Computed values

a film of rhombohedral Al2O3(01-12) on NiSi(001) was studied in r2SCAN+rVV10 (remark: an idealized interface; this method failed its lab check), where its clamped-ion interfacial 1/C equals 0.5 m²/F and its EOT adder in the frozen-ion approximation equals 0.2 Å.
Within r2SCAN+rVV10, Fm-3m MgO(100) on Fm-3m TiN(100) (remark: an idealized interface; this method failed its lab check) is found to have a clamped-ion interfacial 1/C of 1.7 m²/F and an EOT adder in the frozen-ion approximation of 0.6 Å.